With TM, we obtain for tetragonal SrLa$_2$YRu (P4/mmm, No. 123) an atomic volume of 35.2 Å3/atom.